First-principles data

formula	space group	theory	result
HfNi2As2	P-3m1	r2SCAN+rVV10	unit cell volume 78.31 Å³; number of atoms in the cell 5
Cr2O(PO4)	C2/c	HSE06	unit cell volume (Z = 4) 356.8 Å³
GaNb2	I4/mmm	GGA-PBEsol	unit cell volume (Z = 2) 100.5 Å³
AlHf6N4	R-3m	GGA-PBEsol	unit cell volume (hexagonal axes, Z = 3) 458.4 Å³; volume per atom 13.89 Å³